First-principles data

a search for other structures (r2SCAN+U, from learned potentials' guesses) predicts that Rh2WO6 in P42/mnm, #136 has an energy of the lowest competing structure found in a search relative to this crystal of 24 meV/atom.